First-principles data

Q: What does PET-MAD-S 1.6 (machine-learned potential) give for SiC in C2/m?
A: The cell volume V is 170.2 Å³ and the number of atoms in the cell is 16.

Task: estimate the r²SCAN+D3 result for ErAu2 in I4/mmm.
Answer: cell volume V (6 atoms) 119.2 Å³

Q: What does r²SCAN give for PbZn<sub>5</sub>S<sub>3</sub>Se<sub>3</sub> in Cm?
A: The cell volume V is 558.8 Å³ and the number of atoms in the cell is 24.

Q: What does rev-vdW-DF2 give for CoIrCl<sub>6</sub> in C2?
A: The cell volume V is 335.8 Å³, the number of atoms in the cell is 16 and the volume per atom is 20.99 Å³.

Q: What does r²SCAN+rVV10 give for CuAuO(SeO<sub>3</sub>) in P-1?
A: The cell volume V (28 atoms) is 391.2 Å³ and the volume per atom is 13.97 Å³.

Q: What does GGA-PBE give for L12 LaPb<sub>3</sub>?
A: The cell volume V is 123.4 Å³ and the number of formula units Z is 1.

Task: estimate the HSE result for ZrSc<sub>7</sub>Sn<sub>4</sub> in I-42m.
Answer: cell volume V 569.8 Å³, number of atoms in the cell 24 and volume per atom 23.74 Å³

Q: What does r²SCAN+U give for Ni<sub>6</sub>Ga<sub>2</sub>O<sub>9</sub> in R-3?
A: The cell volume V (hexagonal axes) is 487.6 Å³ and the number of formula units Z is 3.

Q: What does r²SCAN give for BaMgAuSiGe in C222<sub>1</sub>?
A: The cell volume V (Z = 4) is 452.0 Å³.

Task: estimate the PBEsol+D3 result for Cd<sub>2</sub>SeS in Cm.
Answer: cell volume V (24 atoms) 619.6 Å³

Task: estimate the r²SCAN+rVV10 result for Tl<sub>3</sub>NbO<sub>4</sub> in P-3.
Answer: cell volume V (Z = 2) 347.0 Å³ and volume per atom 21.69 Å³

Task: estimate the PET-OMat-S (machine-learned potential) result for Na<sub>4</sub>Cr<sub>4</sub>PAs<sub>3</sub> in Pmm2.
Answer: cell volume V 232.5 Å³ and number of formula units Z 1